* trigonal AlSnSbO$_6$ [P$\bar{3}$1c, #163]: r2SCAN constant-volume heat capacity at 50 K 11.7 J/(mol K), constant-volume heat capacity at 100 K 45.9 J/(mol K), constant-volume heat capacity at 200 K 112.5 J/(mol K), constant-volume heat capacity at 298 K 155.7 J/(mol K), constant-volume heat capacity at 600 K 202.5 J/(mol K), constant-volume heat capacity at 1000 K 216.0 J/(mol K)
* Co2Ti3Al3 [P4/mmm]: PBEsol+DMFT electronic specific-heat coefficient γ 14.488 mJ/(mol K²)
* hexagonal LuFe$_2$ [P6$_3$/mmc, #194]: r2SCAN energy above hull (E$_{hull}$) 20 meV atom⁻¹, cohesion energy 4.60 eV atom⁻¹, N(E$_F$) 0.97 per eV per atom, Sommerfeld constant without mass enhancement 6.87 mJ/(mol K²), ρ 10.06 g/cc
* La2Zn3 [Fdd2]: r2SCAN energy above hull (E$_{hull}$) 67 meV atom⁻¹, cohesion energy 2.76 eV atom⁻¹, N(E$_F$) 0.98 per eV per atom, Sommerfeld constant without mass enhancement 11.60 mJ/(mol K²), ρ 6.62 g/cc
* (10$\bar{1}$0)-oriented trigonal Y$_3$Co$_2$ surface [P$\bar{3}$m1, #164], t$_{film}$ = 11.9 Å: PBEsol+DMFT electronic specific-heat coefficient γ 11.150 mJ/(mol K²)
* tetragonal V$_6$MnFe [P4/mmm, #123]: r2SCAN energy above hull (E$_{hull}$) 32 meV atom⁻¹, cohesion energy 4.56 eV atom⁻¹, N(E$_F$) 0.78 per eV per atom, Sommerfeld constant without mass enhancement 14.80 mJ/(mol K²), ρ 6.80 g/cc
* Sc2ZrC2 [R-3m]: r2SCAN energy above hull (E$_{hull}$) 8 meV atom⁻¹, cohesion energy 6.54 eV atom⁻¹, N(E$_F$) 0.41 per eV per atom, Sommerfeld constant without mass enhancement 4.80 mJ/(mol K²), ρ 4.19 g/cc
* orthorhombic Ti$_6$Co$_5$Ir [Immm, #71], under uniaxial strain of -2% in the [010] direction: PBEsol+DMFT electronic specific-heat coefficient γ 53.96 mJ/(mol K²)
* orthorhombic Sr$_3$Zn$_3$Al$_2$ [Cmcm, #63]: r2SCAN energy above hull (E$_{hull}$) 19 meV atom⁻¹, cohesion energy 2.37 eV atom⁻¹, N(E$_F$) 0.49 per eV per atom, Sommerfeld constant without mass enhancement 9.20 mJ/(mol K²), ρ 4.10 g/cc
* orthorhombic ScNbP [Pnma, #62]: r²SCAN, harmonic, at constant volume isochoric heat capacity at 298 K from r2SCAN harmonic lattice dynamics 66.3 J/(mol K)
* NbAu4, (0001) film, about 12 Å thick ({111} on the underlying cubic axes): PBEsol+DMFT electronic specific-heat coefficient γ 6.435 mJ/(mol K²)
* orthorhombic BaPt$_4$B [Pnma, #62]: r2SCAN energy above hull (E$_{hull}$) 0.0 meV atom⁻¹, cohesion energy 5.81 eV atom⁻¹, N(E$_F$) 0.24 per eV per atom, Sommerfeld constant without mass enhancement 3.42 mJ/(mol K²), ρ 14.68 g/cc, formation energy with SOC -0.614 eV atom⁻¹
* orthorhombic BiFe$_2$OsO$_8$ [Cmmm, #65]: r²SCAN+U energy above hull (E$_{hull}$) 66 meV atom⁻¹, N(E$_F$) 0.14 per eV per atom, Sommerfeld constant without mass enhancement 4.0 mJ/(mol K²), ρ 7.70 g/cc, formation energy with SOC -1.346 eV atom⁻¹
* monoclinic Zr$_3$Zn$_4$In$_2$ [C2/m, #12]: r2SCAN cohesion energy 3.44 eV atom⁻¹, N(E$_F$) 0.42 per eV per atom, Sommerfeld constant without mass enhancement 8.82 mJ/(mol K²), ρ 7.56 g/cc
* trigonal Mo$_3$Si$_5$C$_8$ [P3m1, #156]: PBEsol+DMFT electronic specific-heat coefficient γ 8.94 mJ/(mol K²)
* tetragonal ZnIn$_2$Bi [P4/mmm, #123]: r²SCAN+rVV10 energy above hull (E$_{hull}$) 139 meV atom⁻¹, cohesion energy 2.26 eV atom⁻¹, N(E$_F$) 0.36 per eV per atom, Sommerfeld constant without mass enhancement 3.44 mJ/(mol K²), ρ 8.54 g/cc, formation energy with SOC 0.123 eV atom⁻¹